First-principles data

We ran GGA-PBEsol on KIn3Br4 (Cmmm) (remark: doubtful) and found that its hole conductivity effective mass (directional harmonic mean) is 0.235 mₑ.